{"formula": "CoNi2Al3", "sg": "C2/m", "xc": "GGA-PBEsol", "cell volume (12 atoms) [Å³]": 139.1}
{"formula": "Ni2Co3", "sg": "#139", "xc": "EAM (force field)", "cell volume (10 atoms) [Å³]": 110.7}